DFT results

* Nb3Rh [Fm-3m]: PET-OMAD-S (machine-learned potential) unit-cell volume 262.5 Å³, number of atoms in the cell 16, volume per atom 16.40 Å³
* Hg2SeIBr [C2/m]: r²SCAN+rVV10 unit-cell volume (20 atoms) 652.2 Å³
* Zr6AsS2 [Pnnm]: DFT-r2SCAN unit-cell volume 691.9 Å³, number of formula units Z 4
* RbTlIn2Cl4 [P2/m]: r²SCAN+rVV10 unit-cell volume 261.0 Å³, number of atoms in the cell 8
* Au2PdIn [I4/mmm]: DFT-HSE06 unit-cell volume (Z = 2) 140.7 Å³, volume per atom 17.59 Å³
* wurtzite cadmium telluride [P63mc]: DFT-PBEsol unit-cell volume 136.9 Å³, number of formula units Z 2
* BaCaAg2Te2F2 [P4mm]: DFT-PBEsol unit-cell volume 176.1 Å³, number of formula units Z 1, volume per atom 22.02 Å³
* TaNbS3 [Cm]: DFT-r2SCAN unit-cell volume (20 atoms) 369.4 Å³